{"formula": "intermetallic VPt", "sg": "P4/mmm", "xc": "GGA-PBE", "M_tot per f.u. [μB]": 0.00}
{"formula": "platinum palladium silicide (Pt2PdSi)", "sg": "Cmcm", "xc": "r²SCAN", "net moment [μB/formula unit]": 0.00}
{"formula": "strontium indium oxide (Sr3InO)", "sg": "Pm-3m", "xc": "r²SCAN+rVV10", "net magnetic moment [μB/formula unit]": 0.00}
{"formula": "SrLaDyMgS5", "sg": "Cmc2_1", "xc": "GGA-PBE", "remark": "4f moments left out", "magnetic moment [μB/formula unit]": 0.00}